First-principles data

[DFT-r2SCAN] ErPt2Si2(001) (I4/mmm, #139), a half-occupied layer of Er termination above Si: electron work function = 3.15 eV
[DFT-r2SCAN] VMnGa5(010) (Cmmm, #65): electron work function = 4.57 eV
[DFT-r2SCAN] Ti2NbZn(310) (F-43m, #216): electron work function = 3.66 eV
[DFT-r2SCAN] B2 HfRu(111), Hf termination above Ru: electron work function = 3.16 eV
[DFT-r2SCAN] V7Ge (I4/mmm), (101) surface, ending in Ge over V: electron work function = 4.70 eV
[DFT-r2SCAN] Sc2Ni4Ga3(101) (Cmce, #64), treated as non-magnetic: electron work function = 4.42 eV
[DFT-r2SCAN] YSc2PtGa3Ge2(010) (Amm2, #38), film thickness 11.9 Å: electron work function = 3.55 eV
[HSE12s] Zr2TiNb2N5(110) (I4mm, #107), film thickness 6.6 Å (remark: doubtful: the cell's symmetry or starting geometry may have kept it from a lower structure): electron work function = 2.34 eV
[DFT-r2SCAN] V2Mo(01-11) (P-3m1, #164): electron work function = 4.82 eV
[DFT-r2SCAN] Sr3Cd8Ge4(001) (I4/mmm, #139), Sr termination above Ge: electron work function = 2.14 eV
[DFT-PBEsol] Y8Al(110) (I4/mmm, #139), film thickness 22.1 Å: electron work function = 3.04 eV
[DFT-r2SCAN] Zr5Sb3(10-12) (P63/mcm, #193): electron work function = 3.85 eV
[r2SCAN+SOC] TaNbPd(100) (P4/nmm, #129), film thickness 4.9 Å: electron work function = 3.91 eV
[DFT-r2SCAN] ZrGe2(010) (Cmcm, #63): electron work function = 4.25 eV
[DFT-r2SCAN] MgPtNbO6(001) (P42nm, #102), PtO2 termination above NbO2: electron work function = 5.32 eV
[BEEF-vdW] Co2Pt2Ni3 (C2/m), (100) surface, 4.0 Å film: electron work function = 4.96 eV
[DFT-r2SCAN] TbMnSi(001) (P4/nmm, #129): electron work function = 2.66 eV
[DFT-r2SCAN] Ir3BeSi2(0001) (P-3m1, #164): electron work function = 5.31 eV
[DFT-r2SCAN] Zn2InGa2 (I4/mmm), (101) surface, ending in half a plane of In over Ga: electron work function = 4.29 eV
[HSE12s] Sn2Se3 (P-3m1, #164), atomically thin sheet, 1L: electron work function = 5.10 eV
[DFT-r2SCAN] PdAgAu2(111) (P4/mmm, #123): electron work function = 4.94 eV
[HISS] Ti2V3C4(001) (C2/m, #12), film thickness 19.0 Å: electron work function = 3.07 eV
[DFT-r2SCAN] TiMn2 (P63/mmc), (21-30) surface: electron work function = 3.84 eV
[DFT-r2SCAN] tetragonal LaC2(001), C termination above La: electron work function = 3.89 eV
[DFT-r2SCAN] SrBe13(110) (Fm-3c, #226), Be termination above 2 Be: electron work function = 4.43 eV
[DFT-r2SCAN] NiAs-type ScTe (P63/mmc), (10-10) surface: electron work function = 3.72 eV
[DFT-r2SCAN] MgTi3Zn4(001) (Pmmm, #47), MgZn termination above TiZn: electron work function = 3.93 eV
[DFT-r2SCAN] WCr5(110) (C2/m, #12), film thickness 11.0 Å: electron work function = 4.15 eV
[DFT-r2SCAN] MgCuAs(101) (P4/nmm, #129), Mg termination above Cu: electron work function = 2.72 eV
[DFT-r2SCAN] Na14LiBa14N6(100) (Fm-3m, #225), 4 Na termination above Ba: electron work function = 2.58 eV
[DFT-HSE06] Ba5Ca, (10-10) slab, ~13 Å thick ({11-20} of the parent hexagonal lattice), outermost Ba replaced by Mg (remark: doubtful: this k-mesh is coarse for a metal): electron work function = 2.99 eV
[r2SCAN+rVV10] V5Te8(20-1) (C2/m, #12), V termination above Te: electron work function = 3.88 eV